Within r2SCAN+rVV10, Rb6Po2S [I4/mmm] is found to have a unit-cell volume (18 atoms) of 867.8 Å³.

Within PET-OMAD-S (machine-learned potential), BaYAgSTeSe [No. 36] is found to have a unit-cell volume of 636.1 Å³ and a number of atoms in the cell of 24.

Zr3Co4Si4 [No. 71] was studied in LDA, where its unit-cell volume equals 295.2 Å³, its number of formula units Z equals 2 and its volume per atom equals 13.42 Å³.

Within GGA-PBE, LuCuAuIn [No. 216] is found to have a unit-cell volume of 310.1 Å³ and a number of formula units Z of 4.

TaTiMo4 [No. 164] was studied in GGA-PBEsol, where its unit-cell volume equals 93.75 Å³ and its number of atoms in the cell equals 6.

Na4Y3NpS8 [No. 166] was studied in r²SCAN, where its unit-cell volume (hexagonal axes) equals 1105 Å³ and its number of atoms in the cell equals 48.

Within r²SCAN, Sn2Ge2As3P [No. 5] is found to have a unit-cell volume of 396.8 Å³ and a number of atoms in the cell of 16.

Li2ThTeO6 [No. 84] was studied in r²SCAN, where its unit-cell volume (Z = 2) equals 248.2 Å³.

Within r²SCAN, NiGaAs [No. 216] is found to have a unit-cell volume of 183.4 Å³, a number of atoms in the cell of 12 and a volume per atom of 15.28 Å³.

PbCoCu2O4 [No. 123] was studied in HSE, where its unit-cell volume equals 109.7 Å³ and its number of atoms in the cell equals 8.

C6H3I2NO3 [No. 2] was studied in rVV10, where its unit-cell volume equals 424.2 Å³ and its number of atoms in the cell equals 30.

Hf3Co2Pd2Si5 [No. 25] was studied in MACE-MPA-0 (machine-learned potential), where its unit-cell volume equals 199.2 Å³ and its number of atoms in the cell equals 12.

Within GGA-PBE, W2NiB2 [No. 71] is found to have a unit-cell volume of 104.2 Å³ and a number of formula units Z of 2.

Within LDA, Rh2CuSi [No. 225] is found to have a unit-cell volume of 193.5 Å³ and a number of formula units Z of 4.

InPb [R-3m] was studied in r²SCAN, where its unit-cell volume (hexagonal axes, 6 atoms) equals 174.5 Å³.

Within r²SCAN, Na3Ba4Mg [No. 123] is found to have a unit-cell volume (Z = 1) of 399.3 Å³.

YbCd6 [No. 197] was studied in r2SCANh, where its unit-cell volume (Z = 24) equals 3812 Å³.

NaLiTa2O6 [R3] was studied in SevenNet-l3i5 (machine-learned potential), where its unit-cell volume (hexagonal axes, 30 atoms) equals 351.0 Å³ and its volume per atom equals 11.70 Å³.

CdHg3S3Te [No. 31] was studied in HISS, where its unit-cell volume equals 438.9 Å³ and its number of atoms in the cell equals 16.

open-framework silicon (Si24) was studied in PET-OMat-S (machine-learned potential), where its unit-cell volume equals 528.4 Å³ and its number of atoms in the cell equals 24.

BaSn2Ge2 [No. 139] was studied in GGA-PBEsol, where its unit-cell volume (10 atoms) equals 276.2 Å³ and its volume per atom equals 27.62 Å³.

InGaO3 [No. 155] was studied in LDA, where its unit-cell volume (hexagonal axes) equals 327.2 Å³ and its number of atoms in the cell equals 30.

Within GGA-PBEsol, In2BSbAs2 [Imm2] is found to have a unit-cell volume (Z = 2) of 291.2 Å³.

AuGaBi2 [P3m1] was studied in PET-OMat-S (machine-learned potential), where its unit-cell volume (Z = 1) equals 134.3 Å³.

Within MACE-MPA-0 (machine-learned potential), GeY2S4 [No. 119] is found to have a unit-cell volume (Z = 2) of 334.4 Å³.

InAl4N3As2 [R3m] was studied in vdW-DF2, where its unit-cell volume (hexagonal axes, Z = 3) equals 515.5 Å³.

Within HSE, Rh2SnPb3 [No. 42] is found to have a unit-cell volume (Z = 4) of 508.8 Å³.

Ti2AlC [No. 166] was studied in WC, where its unit-cell volume (hexagonal axes) equals 165.9 Å³, its number of formula units Z equals 3 and its volume per atom equals 13.83 Å³.

Within r²SCAN, Na2CoO3 [No. 36] is found to have a unit-cell volume of 333.8 Å³ and a number of formula units Z of 4.

BiTi2Se6 [No. 12] was studied in r2SCAN+rVV10, where its unit-cell volume equals 444.1 Å³ and its number of atoms in the cell equals 18.

HfSnGe2O8 [Cm] was studied in MACE-MPA-0 (machine-learned potential), where its unit-cell volume equals 300.4 Å³ and its number of atoms in the cell equals 24.

Within GGA-PBE, Mn2Nb4Si5 [Ibam] is found to have a unit-cell volume of 638.9 Å³ and a number of formula units Z of 4.